Calculated properties

At the r2SCAN level, CoInSn3 [C2/m] shows a volume of the conventional unit cell (Z = 4) of 446.0 Å³.
At the PET-OMAD-S (machine-learned potential) level, zinc-blende GaSb [F-43m] shows a unit-cell volume (Z = 4) of 228.1 Å³.
At the r2SCAN+U level, Ba2CoF6 [P-1] shows a conventional cell volume (18 atoms) of 272.2 Å³.
According to HSE06+D3, PtTiSe4 [P2/m] has a unit cell volume (6 atoms) of 122.8 Å³.
According to r2SCAN+SOC, Sr2RhGa [R3m] has a unit-cell volume (hexagonal axes) of 395.5 Å³ and a number of atoms in the cell of 12.
According to SCAN+rVV10, CrN [I4/mmm] has a unit cell volume (Z = 2) of 35.68 Å³.
At the MACE-MPA-0 (machine-learned potential) level, zinc-blende BP [F-43m] shows a cell volume of 92.87 Å³ and a number of atoms in the cell of 8.
At the PET-OMat-S (machine-learned potential) level, SrAlSiH [P3m1] shows a unit-cell volume of 76.46 Å³ and a number of atoms in the cell of 4.
At the r2SCAN level, WVC2 [P-6m2] shows a unit cell volume (Z = 1) of 39.41 Å³.
At the r2SCAN level, TiOs2Pb [Fm-3m] shows a unit-cell volume of 259.9 Å³, a number of formula units Z of 4 and a volume per atom of 16.24 Å³.
At the HSE06 level, LiY2RuO6 [P21/c] (remark: not the ground state) shows a cell volume of 224.1 Å³ and a number of atoms in the cell of 20.
According to rev-vdW-DF2, KCu2Se2 [I4/mmm] has a unit cell volume (10 atoms) of 212.1 Å³.
At the SevenNet-0 (machine-learned potential) level, BaGeCO [P3m1] shows a volume of the unit cell of 70.77 Å³ and a number of formula units Z of 1.
At the r2SCAN level, ScHfC [Pnma] shows a unit cell volume (12 atoms) of 201.6 Å³.
According to PBE+U, hedenbergite (CaFeSi2O6) has a volume of the conventional unit cell of 468.8 Å³ and a number of formula units Z of 4.
At the r2SCAN level, NaHS [I4/m] shows a unit cell volume (Z = 8) of 417.5 Å³.
According to r2SCAN+U+rVV10, Tl3AgMn2Cl8 [P-3m1] has a cell volume (Z = 1) of 394.7 Å³.
At the SevenNet-l3i5 (machine-learned potential) level, Sr3CoC3P2N [Pm] shows a conventional cell volume (20 atoms) of 445.7 Å³.
According to r2SCAN, FeAl5Cd [Ama2] has a unit cell volume (Z = 4) of 436.9 Å³.
According to r2SCAN, WReRu [Cmcm] has a unit cell volume of 709.4 Å³, a number of formula units Z of 16 and a volume per atom of 14.78 Å³.
According to r2SCAN, Sc2PTe [R-3m] has a unit cell volume (hexagonal axes, Z = 3) of 262.9 Å³ and a volume per atom of 21.91 Å³.
At the PBEsol level, Ba2Pd4Sb2S [P-3m1] shows a conventional cell volume of 212.9 Å³, a number of atoms in the cell of 9 and a volume per atom of 23.66 Å³.
According to SCAN+rVV10, SrCrF6 [Fm-3m] has a cell volume of 600.5 Å³ and a number of atoms in the cell of 32.
At the LDA level, GeSi3C4 [P-4m2] shows a cell volume V of 83.99 Å³ and a number of formula units Z of 1.